Within DFT-r2SCAN, MoFeP2 in P63/mmc, #194 is found to have a mean ε2 over 800–2500 nm (interband only, no Drude term) of 26.
HgBi2 in C2/c, #15 was studied in r2SCAN+rVV10, where its 44 component of the elastic stiffness tensor in Voigt notation equals 4.3 GPa, its 55 component of the elastic stiffness tensor in Voigt notation equals 9.1 GPa, its 66 component of the elastic stiffness tensor in Voigt notation equals 3.5 GPa, its 15 component of the elastic stiffness tensor in Voigt notation equals 13.6 GPa, its 25 component of the elastic stiffness tensor in Voigt notation equals -3.0 GPa and its 35 component of the elastic stiffness tensor in Voigt notation equals -0.9 GPa.